According to DFT (PBE), Si4Ti2VZr [Pmmm] has a unit cell volume of 120.8 Å³ and a number of atoms in the cell of 8.